Calculated properties

crystal, theory, remark, ΔEv (film relative to the substrate) [eV], ΔEc (film relative to the substrate) [eV]
Fm-3m NaF(100) on P4/nmm PrOI(001), r2SCAN+rVV10 with HSE06 band edges, 4f levels left out, -1.61, 2.91
"beryllium selenide (110)/germanium(110) interface, coincidence cell 2", r2SCAN+rVV10 with HSE06 band edges, -, -1.52, 1.14
P-43m Cu3TaS4(100) on I-4 Cu2ZnSnS4(001), r2SCAN+rVV10 with HSE06 band edges, -, -1.18, 0.34
"P63/mmc WS2(0001) on R-3m B6As(0001), fit 2", r2SCAN+rVV10 with HSE06 band edges, -, 2.15, 0.266